First-principles data

Task: estimate the PET-MAD-S 1.6 (machine-learned potential) result for trigonal cesium mercury indium chloride CsHgInCl₆ in P312, #149.
Answer: volume of the conventional unit cell (9 atoms) 309.6 Å³

Q: What does GGA-PBE give for orthorhombic TiMo₃ intermetallic in Cmmm, #65?
A: The cell volume V is 127.7 Å³, the number of atoms in the cell is 8 and the volume per atom is 15.97 Å³.

Q: What does MACE-MPA-0 (machine-learned potential) give for tetragonal cobalt platinum silicide CoPt₇Si₂ in I4/mmm, #139?
A: The unit cell volume is 306.3 Å³ and the number of formula units Z is 2.

Task: estimate the r²SCAN result for orthorhombic URe₂SiC in Cmcm, #63.
Answer: conventional cell volume 313.0 Å³ and number of formula units Z 4

Task: estimate the r²SCAN result for Cd4LaY in F-43m.
Answer: unit cell volume 600.1 Å³, number of atoms in the cell 24 and volume per atom 25.00 Å³

Task: estimate the LAK result for rock-salt ScAs in Fm-3m.
Answer: unit cell volume 169.3 Å³ and number of formula units Z 4

Task: estimate the EAM (force field) result for monoclinic Fe₂Pt₂Al intermetallic in C2/m, #12.
Answer: cell volume V (10 atoms) 133.2 Å³ and volume per atom 13.32 Å³

Task: estimate the r²SCAN result for cubic Pr₁₂Ni₆Zn intermetallic in Im-3, #204.
Answer: unit-cell volume 1020 Å³ and number of formula units Z 2

Q: What does r2SCAN+rVV10 give for tetragonal magnesium metaphosphate in P4₃2₁2, #96?
A: The unit-cell volume (36 atoms) is 465.1 Å³ and the volume per atom is 12.92 Å³.

Task: estimate the r²SCAN result for rhombohedral Ca₂Y₂Pd₃ intermetallic in R-3m, #166.
Answer: unit-cell volume (hexagonal axes) 512.8 Å³ and number of atoms in the cell 21

Task: estimate the GGA-PBE result for AuCu3-type PrSn₃.
Answer: volume of the unit cell 110.8 Å³ and number of atoms in the cell 4

Q: What does GGA-PBEsol give for hexagonal W₂Ir₃Co₃ intermetallic in P-6m2, #187?
A: The cell volume V is 103.8 Å³ and the number of formula units Z is 1.

Task: estimate the GGA-PBEsol result for cubic scandium lutetium nitride Sc₃LuN in Pm-3m, #221.
Answer: unit cell volume (5 atoms) 94.55 Å³

Q: What does optB88-vdW give for SnOS in P213?
A: The unit cell volume (Z = 4) is 201.7 Å³ and the volume per atom is 16.81 Å³.

Q: What does PET-OMAD-S (machine-learned potential) give for cubic Nb₃Mo₅ intermetallic in Im-3m, #229?
A: The volume of the unit cell is 256.7 Å³, the number of atoms in the cell is 16 and the volume per atom is 16.04 Å³.

Task: estimate the GGA-PBEsol result for HfZr3SiN2 in C2.
Answer: cell volume V (Z = 2) 223.6 Å³

Q: What does r²SCAN give for orthorhombic TiRu₂AgAl₂ intermetallic in Cmmm, #65?
A: The unit-cell volume (Z = 2) is 172.1 Å³ and the volume per atom is 14.34 Å³.

Q: What does GGA-PBE give for orthorhombic PNbO₄ in Cmcm, #63?
A: The cell volume (Z = 4) is 272.8 Å³.

Q: What does MACE-MPA-0 (machine-learned potential) give for triclinic lead cadmium tin selenide Pb₂Cd₂SnSe₅ in P-1, #2?
A: The conventional cell volume is 269.2 Å³ and the number of formula units Z is 1.

Task: estimate the PET-OMat-S (machine-learned potential) result for tetragonal titanium zirconium germanide TiZrGe in P4/nmm, #129.
Answer: cell volume V (6 atoms) 112.1 Å³

Task: estimate the r2SCAN+rVV10 result for Cs4AsI in Pmn21.
Answer: unit-cell volume (Z = 2) 597.0 Å³ and volume per atom 49.75 Å³

Q: What does r2SCAN+rVV10 give for monoclinic RbHgSbSe₃ in P2₁/c, #14?
A: The unit-cell volume (Z = 4) is 740.2 Å³.

Task: estimate the MEAM (force field) result for palladium.
Answer: unit cell volume (4 atoms) 58.82 Å³

Q: What does LDA give for Bi2S2Te in R3m?
A: The volume of the unit cell (hexagonal axes) is 400.7 Å³ and the number of atoms in the cell is 15.

Task: estimate the r2SCAN+U result for monoclinic chromium vanadium oxide Cr₂V₃O₆ in C2, #5.
Answer: volume of the unit cell (Z = 2) 224.6 Å³ and volume per atom 10.21 Å³

Task: estimate the r²SCAN result for hexagonal CsHfW₂Si₆N₁₂ in P-62m, #189.
Answer: volume of the conventional unit cell 285.1 Å³, number of formula units Z 1 and volume per atom 12.96 Å³

Task: estimate the r²SCAN result for hexagonal LaGa₂ intermetallic in P6/mmm, #191.
Answer: cell volume V 72.01 Å³, number of atoms in the cell 3 and volume per atom 24.00 Å³

Q: What does PBE0 give for hexagonal gadolinium silver germanide GdAgGe in P-62m, #189?
A: The unit-cell volume (Z = 3) is 191.3 Å³ and the volume per atom is 21.26 Å³.

Task: estimate the SevenNet-0+D3(BJ) (machine-learned potential) result for rhombohedral bismuth(III) iodide.
Answer: unit-cell volume (hexagonal axes, 24 atoms) 1003 Å³ and volume per atom 41.80 Å³

Q: What does vdW-DF-cx give for monoclinic yttrium molybdenum oxide Y₂Mo₄O₁₅ in P2₁/c, #14?
A: The conventional cell volume is 663.2 Å³ and the number of atoms in the cell is 42.

Task: estimate the r2SCAN+SOC result for orthorhombic Hf₂NbSi₂Ge in Cmmm, #65.
Answer: unit cell volume 206.3 Å³ and number of atoms in the cell 12

Task: estimate the HSE06 result for Ca2PdAu3Al2 in P3m1.
Answer: unit cell volume (8 atoms) 166.1 Å³